Calculated properties

Within PBEsol, Fe2CoNi (space group P4/mmm) (on the lattice of Fe2NiPt) is found to have an elastic constant C12 of 107.0 GPa, an elastic constant C13 of 92.08 GPa, an elastic constant C33 of 153.3 GPa, an elastic constant C44 of 76.49 GPa, a largest spin moment on one atom of 2.676 μB and a Poisson's ratio (Hill average) of 0.311.